| Crystal | Symmetry | Case | Method | Result |
|---|---|---|---|---|
| Tl2TeBr6 | P4/mnc, no. 128 | n-type carriers | r2SCAN+SOC | maximum S²σ/τ at 300 K 7.7 ×10¹⁰ W/(m K² s); maximum S²σ/τ at 600 K 18 ×10¹⁰ W/(m K² s); maximum S²σ/τ at 900 K 23 ×10¹⁰ W/(m K² s) |
| paraelectric barium aluminate | - | p-type carriers | HSE06+SOC | maximum S²σ/τ at 300 K 25 ×10¹⁰ W/(m K² s); maximum S²σ/τ at 600 K 29 ×10¹⁰ W/(m K² s) |